{"formula": "monoclinic rubidium lead uranium sulfide Rb3Pb2US6", "sg": "#12", "xc": "r²SCAN+rVV10", "distance to the next valence band of its spin [eV]": 0.08, "distance to the valence top of the other spin [eV]": 0.11}
{"formula": "CaCu2O3", "sg": "Pmmn", "xc": "r2SCAN", "distance to the next valence band of its spin [eV]": 0.00}
{"formula": "orthorhombic potassium titanium chloride K3Ti2Cl9", "sg": "#36", "xc": "r²SCAN+U+rVV10", "distance to the next valence band of its spin [eV]": 0.07}
{"formula": "monoclinic CrTa2O5N", "sg": "#12", "xc": "r²SCAN+U", "distance to the next valence band of its spin [eV]": 0.24}
{"formula": "monoclinic strontium gallium molybdenum oxide SrGaMoO5", "sg": "#15", "xc": "r²SCAN+U", "distance to the next valence band of its spin [eV]": 0.00}
{"formula": "trigonal bismuth iridium oxide BiIr2O6", "sg": "#162", "xc": "r2SCAN", "distance to the next valence band of its spin [eV]": 0.11}
{"formula": "orthorhombic Ag2GeO4", "sg": "#70", "xc": "r2SCAN", "distance to the next valence band of its spin [eV]": 0.00}
{"formula": "triclinic sodium scandium bromide NaScBr3", "sg": "#2", "xc": "r²SCAN+rVV10", "distance to the next valence band of its spin [eV]": 0.02}